Simulation summary

compound & space group & functional & net magnetization [μB/atom] \\
\hline
AlPt$_2$Br$_7$ & P$\bar{1}$ & r2SCAN+D4 & 0.0 \\